HISS gives Ta₂Se₃ (No. 11) (+1.5% equibiaxial strain in (100)) a calculated band gap of 0.00 eV.